Pu₃CrTl₂O₁₂ (C2/m) was studied in HSE06 hybrid DFT, where its theoretical least direct gap equals 1.90 eV.
Au₄TiSc₃ (P4/mmm) (cell parameters taken from Sc₃TiIr₄) was studied in r2SCAN meta-GGA, where its density of states within about 0.2 eV of the Fermi level equals 0.794 states/eV per atom.
Sn₄GeS₄Se (Cm) was studied in HISS (remark: doubtful: the k-points may have missed a band edge, or a crossing of bands), where its theoretical widest gap near the Fermi level equals 0.204 eV and its theoretical gap between filled and empty levels equals 0.204 eV.
SnZn₄La₂Ge₃ (P4̄m2) was studied in r2SCAN meta-GGA, where its colour CIELAB (L*) equals 82, its colour CIELAB (a*) equals 0.00, its colour CIELAB (b*) equals 1 and its colour CIELAB (C*) equals 1.
TiAu₃Te₄ (P4̄3m) was studied in PBEsol + SOC, where its superconducting gap equals 0.11 meV, its London penetration depth equals 100 nm, its coherence length equals 420 nm, its Sommerfeld coefficient with phonon enhancement equals 17 mJ/(K² mol of formula units), its states of both spins at Fermi level equals 0.59 per eV per atom and its plasma energy equals 2.4 eV.
Within r2SCAN with HSE06 band edges, F on O's site in MgGeTeO6 (P-31c) is found to have a zero phonon line (hole capture at charge 0) of 3.73 eV, a relaxation energy (hole capture at charge 0) of 1.61 eV, a mean phonon energy (hole capture at charge 0) of 60 meV, a lower bound on the Huang Rhys factor (hole capture at charge 0) of 26.8, a classical barrier to nonradiative capture (hole capture at charge 0) of 0.70 eV and an emission peak if radiative (hole capture at charge 0) of 2.12 eV.
pseudo-hollandite Cr₅TlS₈ was studied in r2SCAN meta-GGA, where its gap slope with pressure equals -30.4 meV/GPa, its theoretical gap slope with log volume equals 1.87 eV, its theoretical least direct gap slope with log volume equals 1.71 eV, its log moment slope with log volume equals 0.32 and its hydrostatic bulk modulus equals 61.5 GPa.
Within r2SCAN+rVV10 with HSE06 band edges, cubic Si(110) on top of antiperovskite Sr₃BiN(110) is found to have a conduction offset (film less substrate) of 0.24 eV.
KPuTeSe (R3m) was studied in r2SCAN+rVV10, where its energy above hull equals 11 meV/atom, its cohesive energy equals 4.09 eV/atom, its density equals 6.13 g/cm³ and its formation energy with spin-orbit coupling equals -1.613 eV/atom.
Within r2SCAN meta-GGA, Mg₂BO₃F (Pnma) is found to have an electron Frohlich coupling of 2.36, an electron polaron binding of 192 meV, an electron polaron mass of 0.76 m_e, a hole Frohlich coupling of 11.8 and a mean longitudinal polar phonon of 78 meV.
Cd₂AgTlTe₃ (P6₃/mmc) was studied in r2SCAN+rVV10, where its magnetic moment equals 0.00 μB/atom.
Within r2SCAN+rVV10, Im-3m Fe(100) on Amm2 BaTiO3(100) (remark: this method failed a lab check: work of separation) is found to have a work of separation of 2.90 J/m².